crystal & space group & functional & bulk modulus [GPa] \\
\hline
Sc2PtP & Amm2 & r²SCAN & 128 \\